First-principles data

Calculations on orthorhombic Ti3CaSr2O9 in Fmm2, #42 with r²SCAN yield a field gradient Vzz (Ca) of -2.40 ×10²¹ V/m², a field gradient's asymmetry (Ca) of 0.08, a quadrupole coupling size (Ca) of 2.37 MHz and a highest NQR line (Ca) of 0.508 MHz.

Calculations on tetragonal Ir3RuY4 in I4/mmm, #139 with r²SCAN yield a field gradient Vzz (Y) of -0.61 ×10²¹ V/m² and a field gradient's asymmetry (Y) of 0.88.